* B3NPAs (space group No. 8), neutral B_As center, 24 atoms/cell: r²SCAN mean outward NN displacement Δr around the defect -0.214 Å, maximum host-atom displacement 0.223 Å
* CaPbBr4 (space group P2/m): r²SCAN+rVV10 Ca–Br nearest-neighbor distance 2.90 Å, Pb–Br nearest-neighbor distance 3.03 Å
* RbCdMnCl5 (space group No. 15): r²SCAN+U+rVV10 electron effective mass m_n* (density of states) 0.58 m_e, N_c at 300 K 1.1e+19 per cm³, energy separation to the next conduction band of the same spin 0.48 eV, effective hole mass 3.6 m_e, density of states effective mass of holes 4.1 m_e, effective valence band density of states (300 K) 2.1e+20 per cm³
* SrAgZnGe2 (space group I-4m2): r²SCAN imaginary part of the interband dielectric function at 3 eV 15, imaginary part of the interband dielectric function at 5 eV 6.8
* NaCl3 (space group No. 62): GW (G₀W₀@r²SCAN) calculated band gap 5.30 eV
* Pd8As2P (space group No. 12): r²SCAN Pd–P nearest-neighbor distance 2.39 Å, Pd–As nearest-neighbor distance 2.40 Å
* SnGeSeS (space group No. 11): r²SCAN's bands fitted to HSE06's (with spin-orbit coupling) E_CBM − E_VBM of the bands used (HSE06+SOC) 1.24 eV
* CsK4Ag3F12 (space group No. 204): r²SCAN ΔE_f -2.15 eV per atom